Formula; Symmetry; Method; Remark; Total magnetic moment [μB/formula unit]
rhombohedral Sc2NS; R-3m, rhombohedral; DFT (r2SCAN); -; 0.00
orthorhombic Zr2Hf2CoIrSi4; C222, orthorhombic; BLYP; another spin order may be lower; 1.13
rhombohedral Y2MoAl3; R-3m, rhombohedral; DFT (r2SCAN); -; 0.00
orthorhombic CsPbMoF6; Imma, orthorhombic; r2SCAN+U; -; 3.00
monoclinic LiMoF4; P21/c, monoclinic; r2SCAN+U; -; 0.00
cubic manganese orthovanadate (Mn3V2O8); P4332, cubic; r2SCAN+U; -; 0.00
hexagonal Mn3Ru3ZnP4; P-6m2, hexagonal; DFT (r2SCAN); -; 0.00
orthorhombic RbAgFeF6; Pnma, orthorhombic; r2SCAN+U; -; 0.00
trigonal GeSiTe3; P-31m, trigonal; r2SCAN+rVV10; -; 0.00
orthorhombic MoGeO4; Cmmm, orthorhombic; DFT (r2SCAN); not the ground state; 1.16
orthorhombic ScAl16N17; Cmc21, orthorhombic; DFT (r2SCAN); -; 0.00
monoclinic CuIrF7; C2/m, monoclinic; DFT (r2SCAN); -; 0.00
triclinic Cs12Ag5CuGeTa5Te5S19; P1, triclinic; r2SCAN+rVV10; -; 0.00
La4N3; Pm-3m; DFT (r2SCAN); -; 0.00
trigonal RbAu3Se2; P-3m1, trigonal; DFT (PBE); -; 0.00
cubic MoTc; Pm-3m, cubic; DFT (r2SCAN); -; 0.00